Ti2Nb8Mo (C2/m) was studied in DFT-r2SCAN, where its distance to the convex hull equals 21 meV/atom, its E_coh equals 6.05 eV atom⁻¹, its DOS at the Fermi level equals 1.23 per eV per atom, its band-structure Sommerfeld coefficient γ_band equals 31.8 mJ/(mol K²) and its crystal density equals 8.03 g/cm³.